ordered Hf0.75Zr0.25O2 (Pm) by AM05 (remark: doubtful: it includes the strain energy of another functional's geometry) -> mixing energy relative to HfO2 and ZrO2 in the Pnma structure 0.560 meV atom⁻¹